Compound & Space group & observed & Functional & Vibrational entropy (50 K) [J/(mol K)] & Vibrational entropy (100 K) [J/(mol K)] & Vibrational entropy (200 K) [J/(mol K)] & Vibrational entropy (298 K) [J/(mol K)] & Vibrational entropy (600 K) [J/(mol K)] & Vibrational entropy (1000 K) [J/(mol K)] \\
\hline
hexagonal chromium disilicide (CrSi2) & - & standard entropy = 58.6 J/(mol K) (298 K) & DFT-r2SCAN & 0.6 & 6.3 & 28.8 & 50.4 & 96.9 & 133.5 \\
SrHfGe$_{2}$O$_{7}$ & C2 & - & DFT-r2SCAN & 19 & 62 & 151 & 226 & 387 & 519 \\
InAlN$_{2}$ & Pmc2$_{1}$ & - & DFT-r2SCAN & 3.6 & 14.8 & 40.0 & 64.0 & 120.4 & 168.4 \\
Ru2ZrGe & Fm-3m & - & DFT-r2SCAN & 6.4 & 32.4 & 83.6 & 119.6 & 186.8 & 237.2 \\